Calculated properties

## HfZrO4 (space group Pc), Sr on Hf's site next to W on Hf's site, an ordered alloy
HSE results
total magnetisation (charge state 0): 0 μB
total magnetisation (charge state -1): 1 μB
total magnetisation (charge state -2): 2 μB
total magnetisation (charge state -3): 3 μB